{"formula": "Ag1 As1 Sr1", "sg": "#194", "xc": "DFT (r2SCAN)", "elastic shear modulus [GPa]": 35, "Young's modulus E [GPa]": 87}
{"formula": "Ag1 Fe1 O6 Pb2 Sr2", "sg": "#30", "xc": "r2SCAN+U", "elastic shear modulus [GPa]": 34, "Young's modulus E [GPa]": 88}
{"formula": "Ge1 Pb3 Zr5", "sg": "#193", "xc": "DFT (r2SCAN)", "elastic shear modulus [GPa]": 69.6, "Young's modulus E [GPa]": 172, "transverse contraction ratio": 0.24, "calculated density [g cm⁻³]": 9.56, "hydrostatic bulk modulus [GPa]": 109, "universal anisotropy index A^U": 0.01}
{"formula": "Mg2Pd3Zn", "sg": "P4/mmm", "xc": "DFT (r2SCAN)", "elastic shear modulus [GPa]": 50.0, "Young's modulus E [GPa]": 131, "transverse contraction ratio": 0.31, "calculated density [g cm⁻³]": 7.95, "hydrostatic bulk modulus [GPa]": 118, "universal anisotropy index A^U": 1.1}